Calculated properties

Ta2CN [P-6m2], O substitutional on N (site 2 of 2), dopant: O, 25% by DFT (r2SCAN) => electronic density of states near the Fermi level (within about 0.4 eV) 0.381 states/eV per atom
B-type Gd2O3 by DFT (r2SCAN) => mean net atomic charge of Gd from Bader analysis 2.11 e, mean net atomic charge of O from Bader analysis -1.41 e